formula & symmetry & functional & remark & result \\
\hline
LaY2Ni4Zn2 & C2/m & PBEsol & - & unit cell volume (Z = 2) 317.0 Å³ \\
Rb3Pb2CeS6 & C2/m & r2SCAN+rVV10 & - & volume of the unit cell (24 atoms) 690.7 Å³; volume per atom 28.78 Å³ \\
Na$_{2}$Mg$_{2}$CTe & Pmm2 & PET-OMAD-S (machine-learned potential) & - & cell volume V 143.5 Å³; number of atoms in the cell 6 \\
(NH3OH)2C4O4N10·H2O & P-1 & r2SCAN+rVV10 & - & unit cell volume (Z = 2) 603.2 Å³ \\
Ta$_{2}$Co$_{3}$Cu & R-3m & SevenNet-l3i5 (machine-learned potential) & - & volume of the unit cell (hexagonal axes, 18 atoms) 233.8 Å³ \\
Ti2MoAlC2 & P63mc & RPBE & - & unit cell volume 152.3 Å³; number of atoms in the cell 12 \\
Sr2OsN3 & Imm2 & rev-vdW-DF2 & - & unit-cell volume 193.3 Å³; number of formula units Z 2; volume per atom 16.11 Å³ \\
fluorite IrO2 & Fm-3m & r2SCAN+D3(BJ) & - & volume of the unit cell 117.8 Å³; number of formula units Z 4; volume per atom 9.815 Å³ \\
Ni$_{6}$TeSe$_{7}$ & Cm & r2SCAN+rVV10 & - & unit-cell volume 494.6 Å³; number of atoms in the cell 28 \\
RuCoAl$_{2}$ & P4/mmm & WC & - & volume of the unit cell (Z = 1) 49.77 Å³; volume per atom 12.44 Å³ \\
Ba3SiTeS4 & Pnma & HSEsol & - & unit cell volume 1055 Å³; number of atoms in the cell 36 \\
Na$_{2}$PtH$_{4}$ & I4/mmm & r²SCAN & - & cell volume V 181.0 Å³; number of atoms in the cell 14 \\
PbFeO$_{2}$ & P4/mmm & LDA & - & volume of the conventional unit cell (4 atoms) 52.32 Å³ \\
dolerophanite (Cu$_{2}$SO$_{5}$) & - & PBE & - & unit cell volume 406.7 Å³; number of formula units Z 4; volume per atom 12.71 Å³ \\
Ba$_{2}$Zn$_{2}$PSbO & P1 & PBEsol & doubtful: it relaxed to a cell whose proportions differ from the given one's by over 8% & cell volume V (Z = 1) 160.9 Å³ \\
cubic CaGeO$_{3}$ perovskite & - & r2SCAN+rVV10 & - & volume of the unit cell (5 atoms) 51.65 Å³; volume per atom 10.33 Å³ \\